- Sn5Pt2Ca5 [C2/m]: r2SCAN meta-GGA absorption cross section per particle volume (C_abs/V) for a small sphere immersed in water, 400 to 700 nm 17 μm²/μm³, absorption cross section per particle volume (C_abs/V) for a small sphere immersed in water, 700 to 1350 nm 9.4 μm²/μm³
- Pd5AgAs2 [Immm]: r2SCAN meta-GGA absorption cross section per particle volume (C_abs/V) for a small sphere immersed in water, 400 to 700 nm 23 μm²/μm³, absorption cross section per particle volume (C_abs/V) for a small sphere immersed in water, 700 to 1350 nm 5.1 μm²/μm³